Hf2TiRh [P4/mmm] was studied in r2SCAN, where its EFG Vzz (Hf) equals 0.91 ×10²¹ V/m², its electric field gradient asymmetry η at the hafnium nucleus equals 0.00, its Hf quadrupolar coupling constant CQ (absolute value) equals 74.2 MHz, its highest Hf NQR frequency equals 15.9 MHz, its EFG Vzz (Ti) equals 4.34 ×10²¹ V/m² and its electric field gradient asymmetry η at the titanium nucleus equals 0.00.

LaFeBN [P4/nmm] was studied in r2SCAN, where its EFG Vzz (La) equals 3.01 ×10²¹ V/m², its electric field gradient asymmetry η at the lanthanum nucleus equals 0.00, its La quadrupolar coupling constant CQ (absolute value) equals 15.0 MHz, its highest La NQR frequency equals 3.21 MHz, its EFG Vzz (Fe) equals -0.58 ×10²¹ V/m² and its electric field gradient asymmetry η at the iron nucleus equals 0.00.

Within r2SCAN, In2Ir3Ti2 [#166] is found to have an EFG Vzz (Ti) of 4.88 ×10²¹ V/m², an electric field gradient asymmetry η at the titanium nucleus of 0.00, a Ti quadrupolar coupling constant CQ (absolute value) of 29.1 MHz, a highest Ti NQR frequency of 6.24 MHz, an EFG Vzz (In) of -6.39 ×10²¹ V/m² and an electric field gradient asymmetry η at the indium nucleus of 0.00.

ordered Hf0.2Ti0.8In [#123] was studied in r2SCAN, where its EFG Vzz (Hf) equals 15.7 ×10²¹ V/m², its electric field gradient asymmetry η at the hafnium nucleus equals 0.09, its Hf quadrupolar coupling constant CQ (absolute value) equals 1280 MHz and its highest Hf NQR frequency equals 274 MHz.

LaMg3Pd2 [#12] was studied in r2SCAN, where its EFG Vzz (La) equals 5.39 ×10²¹ V/m², its electric field gradient asymmetry η at the lanthanum nucleus equals 0.60, its La quadrupolar coupling constant CQ (absolute value) equals 26.9 MHz and its highest La NQR frequency equals 5.54 MHz.

AsBa2Sb2Sc2 [#139] was studied in r²SCAN+rVV10, where its EFG Vzz (As) equals 6.18 ×10²¹ V/m², its electric field gradient asymmetry η at the arsenic nucleus equals 0.00, its As quadrupolar coupling constant CQ (absolute value) equals 46.5 MHz and its highest As NQR frequency equals 23.2 MHz.

Within r2SCAN, CNTa4 [#12] is found to have an EFG Vzz (C) of 0.09 ×10²¹ V/m², an electric field gradient asymmetry η at the carbon nucleus of 0.70, an EFG Vzz (N) of 0.37 ×10²¹ V/m², an electric field gradient asymmetry η at the nitrogen nucleus of 0.54, a N quadrupolar coupling constant CQ (absolute value) of 0.185 MHz and a highest N NQR frequency of 0.164 MHz.

Co2RuZr8 [#12] was studied in r2SCAN, where its EFG Vzz (Co) equals 5.09 ×10²¹ V/m², its electric field gradient asymmetry η at the cobalt nucleus equals 0.45, its Co quadrupolar coupling constant CQ (absolute value) equals 51.7 MHz, its highest Co NQR frequency equals 10.8 MHz, its EFG Vzz (Ru) equals -3.14 ×10²¹ V/m² and its electric field gradient asymmetry η at the ruthenium nucleus equals 0.38.

Within r2SCAN, LiSr2ScSi2 [Ibam] is found to have an EFG Vzz (Si) of 2.94 ×10²¹ V/m² and an electric field gradient asymmetry η at the silicon nucleus of 0.33.

Within r²SCAN+rVV10, (H3O)4(SO4)2·9H2O [#8] is found to have an EFG Vzz (S) of 1.19 ×10²¹ V/m², an electric field gradient asymmetry η at the sulfur nucleus of 0.97, a S quadrupolar coupling constant CQ (absolute value) of 2.00 MHz and a highest S NQR frequency of 1.15 MHz.

Within r2SCAN, AgGaGeO4 [I-4] is found to have an EFG Vzz (Ag) of 7.51 ×10²¹ V/m², an electric field gradient asymmetry η at the silver nucleus of 0.00, an EFG Vzz (Ga) of 1.86 ×10²¹ V/m², an electric field gradient asymmetry η at the gallium nucleus of 0.00, a Ga quadrupolar coupling constant CQ (absolute value) of 7.69 MHz and a highest Ga NQR frequency of 3.84 MHz.

CoCsF6Ru [#2] was studied in r²SCAN+U, where its EFG Vzz (Cs) equals 0.46 ×10²¹ V/m², its electric field gradient asymmetry η at the cesium nucleus equals 0.21, its Cs quadrupolar coupling constant CQ (absolute value) equals 0.038 MHz and its highest Cs NQR frequency equals 0.008 MHz.